crystal; symmetry; theory; lowest optic-mode frequency ω_opt,min [1/cm]; maximum phonon frequency ω_max at Γ (with NAC) [1/cm]
SbS2; C2/m; r2SCAN+rVV10; 22; 482